First-principles data

- NiRhPt6 in P4/mmm: r²SCAN avg. Bader vol. (Ni) 10.0 Å³, avg. Bader vol. (Rh) 13.3 Å³, avg. Bader vol. (Pt) 15.7 Å³
- Al2AsSb in No. 115: LDA S-wave velocity of the polycrystalline material 2.920 km/s, θD^el 329.9 K
- Rb2CuInCl6 in Fm-3m: r2SCAN+rVV10 volume 25.2 Å3/atom
- Mg2NiRuAs2 in No. 72: r²SCAN ⟨ε2^inter⟩ (800–2500 nm) 22